- cubic GdV₂Al₂₀ (110) (Fd3̄m, #227), outermost layer half a layer of VAl, subsurface 2 Al: r²SCAN outward displacement of the outermost V atoms relative to the slab centre -0.02 angstrom, outward displacement of the outermost Al atoms relative to the slab centre -0.32 angstrom
- monoclinic Ba₂Ca₂Ni₃C₅ (100) (C2/m, #12), outermost layer Ca, subsurface C: r²SCAN outward displacement of the outermost Ca atoms relative to the slab centre -0.45 angstrom
- Sc2Se2S (C2/m), (10-1) surface, ending in Sc2Se2S over Sc2Se2S: r²SCAN outward displacement of the outermost S atoms relative to the slab centre -0.05 angstrom, outward displacement of the outermost Sc atoms relative to the slab centre -0.15 angstrom
- triclinic Co₂B₂O₅ (101̄) (P1̄, #2), outermost layer O, subsurface Co: r2SCAN+U outward displacement of the outermost O atoms relative to the slab centre -0.26 angstrom
- LaSe2 (P21/c), (10-1) surface, ending in La over Se: r2SCAN+rVV10 outward displacement of the outermost La atoms relative to the slab centre -0.36 angstrom
- rhombohedral LiTaF₆ (112̄6) (R3̄, #148), outermost layer F, subsurface 2 F: r²SCAN outward displacement of the outermost F atoms relative to the slab centre -0.48 angstrom
- CrMoO4F (P4/nmm), (001) surface, ending in CrO4F over 2 Mo: r2SCAN+U outward displacement of the outermost Cr atoms relative to the slab centre -0.11 angstrom, outward displacement of the outermost O atoms relative to the slab centre 0.11 angstrom, outward displacement of the outermost F atoms relative to the slab centre -0.10 angstrom
- orthorhombic Sc₂Mo₃O₁₂ (100), outermost layer O, subsurface O and MoO: r²SCAN outward displacement of the outermost O atoms relative to the slab centre -0.13 angstrom
- tetragonal LuCu₂Si₂ (103) (I4/mmm, #139), outermost layer Cu, subsurface Si: r²SCAN outward displacement of the outermost Cu atoms relative to the slab centre -0.30 angstrom
- Ni(OH)2 (P-3m1), (0001) surface, ending in H over O: r2SCAN+U+rVV10 outward displacement of the outermost H atoms relative to the slab centre -0.01 angstrom
- HfNi2Si2 (I4/mmm), (001) surface, ending in half a plane of Hf over Si: r²SCAN outward displacement of the outermost Hf atoms relative to the slab centre -0.44 angstrom
- hexagonal MoN₂ (0001) (P6₃/mmc, #194), outermost layer N, subsurface Mo: r²SCAN outward displacement of the outermost N atoms relative to the slab centre -0.14 angstrom
- monoclinic Y(SO₄)(OH) (P2₁/c, #14), (011) face, outermost layer O (out of SO), subsurface O (out of YO), half a layer of H, Y (out of YO), 2 O, S (out of SO) and 2 O: r²SCAN outward displacement of the outermost O atoms relative to the slab centre 0.36 angstrom
- MnP-type PtSi (001), outermost layer Si, subsurface Pt: r²SCAN outward displacement of the outermost Si atoms relative to the slab centre 0.01 angstrom
- monoclinic BaCuS₃ (001) (P2₁, #4), outermost layer S, subsurface S and Ba: r2SCAN+rVV10 outward displacement of the outermost S atoms relative to the slab centre 0.01 angstrom
- monoclinic Fe(TeO₃)F (001) (P2₁/c, #14), outermost layer O, subsurface Te: r2SCAN+U outward displacement of the outermost O atoms relative to the slab centre -1.19 angstrom
- La3SbS6 (Cmc21), (010) surface, ending in Sb over 2 S, S and 3 La: r2SCAN+rVV10 outward displacement of the outermost Sb atoms relative to the slab centre -1.34 angstrom
- half-Heusler MnRhSb (110), outermost layer MnRhSb, subsurface MnRhSb: r²SCAN outward displacement of the outermost Mn atoms relative to the slab centre -0.08 angstrom, outward displacement of the outermost Rh atoms relative to the slab centre -0.12 angstrom, outward displacement of the outermost Sb atoms relative to the slab centre 0.04 angstrom
- orthorhombic GdSi (001) (Pnma, #62), outermost layer GdSi, subsurface GdSi: r²SCAN outward displacement of the outermost Si atoms relative to the slab centre -0.18 angstrom, outward displacement of the outermost Gd atoms relative to the slab centre -0.07 angstrom
- tetragonal Mg₂Zn₃SeS₄ (001) (I4̄m2, #119), outermost layer half a layer of Zn, subsurface S, Zn, S and Mg: r²SCAN outward displacement of the outermost Zn atoms relative to the slab centre -1.06 angstrom
- orthorhombic Pb₆O₄(BO₃)(NO₃) (Pmmn, #59), (011) face, outermost layer O, subsurface O: r2SCAN+rVV10 outward displacement of the outermost O atoms relative to the slab centre -0.25 angstrom
- powellite (CaMoO₄), (101) face, outermost layer O, subsurface O, Mo and O: r²SCAN outward displacement of the outermost O atoms relative to the slab centre -0.09 angstrom
- monoclinic CaMg₅Se₆ (101̄) (C2/m, #12), outermost layer Se, subsurface CaMg₅Se₄: r²SCAN outward displacement of the outermost Se atoms relative to the slab centre 0.08 angstrom
- monoclinic MgP₄ (100) (P2₁/c, #14), outermost layer half a layer of Mg, subsurface P: r²SCAN outward displacement of the outermost Mg atoms relative to the slab centre -0.98 angstrom
- tetragonal HgCdSe₂ (102) (I4̄2d, #122), outermost layer HgCdSe₂, subsurface HgCdSe₂: r2SCAN+rVV10 outward displacement of the outermost Se atoms relative to the slab centre 0.22 angstrom, outward displacement of the outermost Cd atoms relative to the slab centre -0.56 angstrom, outward displacement of the outermost Hg atoms relative to the slab centre -0.57 angstrom
- monoclinic Lu₂O₂(O₂) (C2/m, #12), (111̄) face, outermost layer O, subsurface O and Lu: r²SCAN outward displacement of the outermost O atoms relative to the slab centre -0.12 angstrom
- Zr4GeSi (P4/mcc), (101) surface, ending in 2 Zr over GeSi: r²SCAN outward displacement of the outermost Zr atoms relative to the slab centre -0.15 angstrom
- tetragonal PtHg₂ (100) (P4/mmm, #123), outermost layer half a layer of Hg, subsurface PtHg: r²SCAN outward displacement of the outermost Hg atoms relative to the slab centre 0.20 angstrom
- orthorhombic PuPt (001) (Cmcm, #63), outermost layer PuPt, subsurface PuPt: r²SCAN outward displacement of the outermost Pu atoms relative to the slab centre -0.06 angstrom, outward displacement of the outermost Pt atoms relative to the slab centre -0.21 angstrom
- Tb3WO6(BO3) (P63), (10-10) surface, ending in O over O and O: r²SCAN outward displacement of the outermost O atoms relative to the slab centre 0.03 angstrom
- K2ReOCl5 (Pnma), (001) surface, ending in Cl over O, Cl and Cl: r2SCAN+rVV10 outward displacement of the outermost Cl atoms relative to the slab centre -0.10 angstrom
- monoclinic RbHgSbSe₃ (111) (P2₁/c, #14), outermost layer RbHgSe, subsurface Se: r2SCAN+rVV10 outward displacement of the outermost Se atoms relative to the slab centre 0.02 angstrom, outward displacement of the outermost Rb atoms relative to the slab centre -0.08 angstrom, outward displacement of the outermost Hg atoms relative to the slab centre -0.41 angstrom